First-principles data

* cubic aluminum antimonide: DFT-LDA volume of the unit cell (Z = 4) 230.5 Å³, volume per atom 28.82 Å³
* CaKAs in P6_3/mmc: r²SCAN+rVV10 cell volume (6 atoms) 159.2 Å³
* ScPdAg4 in F-43m: vdW-DF2 conventional cell volume 489.1 Å³, number of formula units Z 4
* Cu2SrAs2 in I4/mmm: r2SCAN meta-GGA volume of the conventional unit cell (Z = 2) 189.7 Å³
* VTaO4 in P-42_1m: r²SCAN+rVV10 cell volume 131.4 Å³, number of formula units Z 2, volume per atom 10.95 Å³
* Co3K2Cs2O5 in P-1: PBE+U unit-cell volume 437.8 Å³, number of atoms in the cell 24
* NiAmAtO6 in P312: r²SCAN+U cell volume (Z = 1) 117.4 Å³
* Zn2Pt7 in P-31m: PET-OMAD-S (machine-learned potential) conventional cell volume 131.5 Å³, number of formula units Z 1
* H4Si3O4 in I-42d: r²SCAN+D4 unit cell volume (44 atoms) 650.3 Å³, volume per atom 14.78 Å³
* PbSi5 in C2/m: r2SCAN meta-GGA cell volume 549.2 Å³, number of formula units Z 4, volume per atom 22.88 Å³
* MoTiLi2O6 in R-3: SevenNet-l3i5 (machine-learned potential) cell volume (hexagonal axes) 310.1 Å³, number of atoms in the cell 30
* TaTiHf4 in Amm2: PET-OMat-S (machine-learned potential) volume of the unit cell (Z = 2) 249.5 Å³
* TlNa5O3 in P3m1: HSE06 hybrid DFT cell volume 150.7 Å³, number of atoms in the cell 9
* CoNiCu6 in P3m1: SevenNet-l3i5 (machine-learned potential) unit cell volume 92.64 Å³, number of formula units Z 1
* HfGeTe4 in Cmc2_1: PET-MAD-S 1.6 (machine-learned potential) unit cell volume (Z = 4) 738.9 Å³
* Mg2Ca2Ba in P4/mbm: r2SCAN meta-GGA volume of the unit cell 365.1 Å³, number of formula units Z 2
* PtLa2Ge2 in I4_1/amd: DFT (PBEsol) conventional cell volume (40 atoms) 959.6 Å³, volume per atom 23.99 Å³
* wurtzite SiGe in P6_3mc: optB88-vdW unit cell volume (4 atoms) 88.30 Å³
* ZnPd3 in Fm-3m: MS2 unit cell volume (Z = 4) 229.5 Å³
* SnSi4 in C2/m: GFN1-xTB (tight binding) conventional cell volume (20 atoms) 472.9 Å³
* Pd2Co3Ge3 in P3m1: MACE-MPA-0 (machine-learned potential) volume of the unit cell 109.5 Å³, number of formula units Z 1
* Rb2AgYF6 in Fm-3m: DFT (PBEsol) unit cell volume (Z = 4) 745.0 Å³
* Li2Cu2TiS4 in I-42m: PET-MAD-S 1.6 (machine-learned potential) volume of the unit cell (Z = 2) 340.3 Å³
* VHf3Si8 in C222: r2SCAN meta-GGA cell volume (24 atoms) 362.6 Å³